DFT results

Task: estimate the DFT (r2SCAN) result for SnGa4Au3La2 [P-4m2, No. 115].
Answer: calculated band gap 0.00 eV

Q: What does r²SCAN+rVV10 give for CH4N4O2 [Fdd2]?
A: The calculated band gap is 3.40 eV.

Task: estimate the DFT-LDA result for a nanosheet of ordered GeSe0.5Te0.5 (bilayer, 0° twist, Se atop Ge).
Answer: calculated band gap 0.00 eV

Task: estimate the r²SCAN+rVV10 result for CeLi2P2 [P-3m1, No. 164].
Answer: calculated band gap 0.93 eV

Task: estimate the DFT (r2SCAN) result for Ga2Ca2GeO7 [P21, No. 4].
Answer: calculated band gap 3.90 eV

Task: estimate the r²SCAN+U+rVV10 result for Mn2CdCl6 [P-31m, No. 162].
Answer: calculated band gap 3.96 eV

Task: estimate the DFT (r2SCAN) result for Tl3Mg2ZnF9 [P-3m1].
Answer: calculated band gap 4.51 eV

Q: What does DFT (r2SCAN) give for MnMg2BaH8 [P-3m1, No. 164]?
A: The calculated band gap is 1.13 eV.